Simulation summary

r2SCAN+rVV10 predicts that Sc2Ta4O2Se11 (C2/m, #12) has a unit cell volume (Z = 2) of 889.2 Å³. PET-OMAD-S (machine-learned potential) gives HfTaSi2 (Cmmm, #65) a unit cell volume of 130.4 Å³ and a number of formula units Z of 2. r2SCAN+rVV10 gives Zr2SnS6 (P-3m1, #164) a unit cell volume of 205.7 Å³ and a number of atoms in the cell of 9. DFT (r2SCAN) predicts that AcNi2 (Fd-3m) has a unit cell volume of 427.0 Å³, a number of atoms in the cell of 24 and a volume per atom of 17.79 Å³.